{"compound": "Ca4NiSe5", "space_group": "R-3m, No. 166", "method": "r2SCAN", "remark": "another spin order may be lower", "magnetic moment [μB per formula unit]": 2.0}
{"compound": "ZrV4W", "space_group": "F-43m, No. 216", "method": "r2SCAN", "magnetic moment [μB per formula unit]": 0.46}
{"compound": "Ba3PtTe2", "space_group": "Fddd, No. 70", "method": "r2SCAN", "total spin moment [μB per formula unit]": 0.00}
{"compound": "Cu20Zn3Be7O40", "space_group": "I-4m2, No. 119", "method": "r2SCAN", "remark": "the magnetic order is undecided", "total spin moment per formula unit [μB]": 40.00}
{"compound": "Ca3Ag2ZnPb3", "space_group": "P-6m2, No. 187", "method": "r2SCAN", "net moment [μB/formula unit]": 0.00}
{"compound": "Mn2Fe3Ti3O12", "space_group": "P1", "method": "r2SCAN+U", "total spin moment [μB/formula unit]": 14.0}
{"compound": "MgCoMo2O8", "space_group": "C2/m", "method": "r2SCAN", "remark": "another spin order may be lower", "total spin moment per formula unit [μB]": 3.0}
{"compound": "Bi2Ge2O7", "space_group": "C2/m, No. 12", "method": "HSE06", "magnetic moment [μB/formula unit]": 0.00}
{"compound": "LiPrSn", "space_group": "P6_3mc, No. 186", "method": "r2SCAN", "remark": "4f moments left out", "magnetic moment per formula unit [μB]": 0.00}
{"compound": "MoONCl", "space_group": "P2_1/m, No. 11", "method": "r2SCAN+D4", "magnetic moment [μB per formula unit]": 0.00}
{"compound": "Sr2La2CoW2O12", "space_group": "R-3m, No. 166", "method": "r2SCAN+U", "remark": "the magnetic order is undecided", "magnetic moment per formula unit [μB]": 3.00}
{"compound": "Tl4TeSe5", "space_group": "P-1", "method": "r2SCAN+rVV10", "total spin moment [μB per formula unit]": 0.00}
{"compound": "Ni5LiP", "space_group": "P4/mmm, No. 123", "method": "PBEsol", "net moment [μB per formula unit]": 0.47}
{"compound": "TlBaAlTa2Si2O12", "space_group": "P2_12_12_1, No. 19", "method": "r2SCAN", "net moment [μB/formula unit]": 0.00}
{"compound": "LiF", "method": "r2SCAN+rVV10", "net moment [μB per formula unit]": 0.00}
{"compound": "Ti2W2C3", "space_group": "C2/m, No. 12", "method": "r2SCAN", "magnetic moment [μB/formula unit]": 0.00}
{"compound": "GdFeO3-type YTiO3", "method": "r2SCAN0", "magnetic moment [μB/formula unit]": 1.0}
{"compound": "La2MgFe2", "space_group": "Cmmm, No. 65", "method": "r2SCAN", "net moment per formula unit [μB]": 4.11}
{"compound": "ZrCuSiAs", "space_group": "P4/nmm, No. 129", "method": "r2SCAN", "total magnetic moment per formula unit [μB]": 0.00}
{"compound": "KCu2NbS4", "space_group": "Ama2, No. 40", "method": "HSE06", "total magnetic moment [μB per formula unit]": 0.00}
{"compound": "InPaO4", "space_group": "P2/c, No. 13", "method": "r2SCAN", "net moment [μB per formula unit]": 0.00}
{"compound": "BaCuScS3", "space_group": "Cmcm, No. 63", "method": "r2SCAN+rVV10", "net moment [μB/formula unit]": 0.00}
{"compound": "Li9Mn4Ti3O16", "space_group": "P1, No. 1", "method": "r2SCAN", "remark": "the magnetic order is undecided", "net magnetic moment per formula unit [μB]": 16.41}
{"compound": "Ta5S2", "space_group": "I4/mmm, No. 139", "method": "r2SCAN+rVV10", "net magnetic moment [μB per formula unit]": 0.00}